First-principles data

Q: What does r²SCAN+SOC give for HfCrMn (Imma)?
A: The local orbital moment on Cr for spin quantisation along the a axis is -0.061 Bohr magnetons and the μ_orb of Cr (spins ∥ c) is -0.051 Bohr magnetons.

Task: estimate the r²SCAN+SOC result for Ca2VO3 (Immm).
Answer: μ_orb of V (spins ∥ c) -0.027 Bohr magnetons

Task: estimate the r²SCAN+SOC result for Mn3CoAs2 (P-4m2).
Answer: μ_orb of Co (spins ∥ c) 0.048 Bohr magnetons and local orbital moment on Co for spin quantisation along the a axis 0.073 Bohr magnetons

Q: What does r²SCAN+SOC give for HfTiFeCo (F-43m)?
A: The local orbital moment on Hf for spin quantisation along the a axis is -0.010 Bohr magnetons, the local orbital moment on Ti for spin quantisation along the a axis is -0.034 Bohr magnetons, the local orbital moment on Fe for spin quantisation along the a axis is 0.017 Bohr magnetons and the local orbital moment on Co for spin quantisation along the a axis is 0.053 Bohr magnetons.

Task: estimate the r²SCAN+SOC result for Ti2Mn3Si (P63/mmc).
Answer: μ_orb of Ti (spins ∥ c) -0.007 Bohr magnetons

Task: estimate the r²SCAN+SOC result for La3FeIn3Ge2 (P-62m).
Answer: La orbital magnetic moment (spin quantization axis along b) -0.003 Bohr magnetons, Fe orbital magnetic moment (spin quantization axis along b) 0.068 Bohr magnetons and μ_orb of Fe (spins ∥ [210]) 0.067 Bohr magnetons

Q: What does r²SCAN+SOC give for La3MnAl3Ge2 (P-62m)?
A: The local orbital moment on La for spin quantisation along the a axis is -0.001 Bohr magnetons.

Task: estimate the r²SCAN+SOC result for Y2CoAl3 (P6_3/mmc).
Answer: μ_orb of Co (spins ∥ c) 0.073 Bohr magnetons and local orbital moment on Co for spin quantisation along the a axis 0.064 Bohr magnetons

Task: estimate the r²SCAN+SOC result for Ba2CoPtN (P4/mmm).
Answer: μ_orb of Co (spins ∥ c) 0.043 Bohr magnetons and local orbital moment on Co for spin quantisation along the a axis 0.065 Bohr magnetons

Task: estimate the r²SCAN+SOC result for EuHI (P4/nmm).
Answer: local orbital moment on I for spin quantisation along the a axis 0.003 Bohr magnetons

Task: estimate the r²SCAN+SOC result for V(BF4)2 (C2/c).
Answer: V orbital magnetic moment (spin quantization axis along b) -0.028 Bohr magnetons

Task: estimate the r²SCAN+SOC result for CrFeNi (I4mm).
Answer: local orbital moment on Ni for spin quantisation along the a axis 0.014 Bohr magnetons